Computed values

Al2La (Imma) by DFT (r2SCAN) -> saturation magnetization 0.10 T, P(EF) -32 %
InNb3Ti4 (P4/mmm) by DFT (r2SCAN) -> reflectance at 450 nm 48 %, reflectance at 550 nm 56 %, reflectance at 633 nm 60 %, reflectance at 650 nm 61 %
AuGaHf (F-43m) by DFT (r2SCAN) -> Hf RMS displacement per axis at 0 K 0.029 Å, Au RMS displacement per axis at 0 K 0.029 Å, Ga RMS displacement per axis at 0 K 0.040 Å
ordered Sn0.25Ge0.75 (0 0 1) (P-4m2), Ge-terminated, with Ge and Ge beneath by DFT (r2SCAN) -> WF 4.62 eV
β-Li3Sb(110) on top of orthorhombic In4Te3(010) by r2SCAN+rVV10 -> work per unit area to separate the interface into two free surfaces 0.53 J m-2, shortest film–substrate distance 2.79 Å, interfacial dipole 0.24 eV
Mn2CoIr9 (P4/mmm) by DFT (r2SCAN) -> density of states at the Fermi level with spin-orbit coupling 0.81 per eV per atom, atomization energy per atom with SOC 5.87 eV/atom
CsGa5Sb6 (Pnn2) by r2SCAN+rVV10 -> magnetic moment 0.00 Bohr magnetons per atom
CsIO3 (Pmn21) by HSE06+BSE -> binding energy Eb of the lowest-energy direct exciton 1.058 eV, energy of the first bright exciton 3.422 eV, BSE refractive index at 589 nm 1.913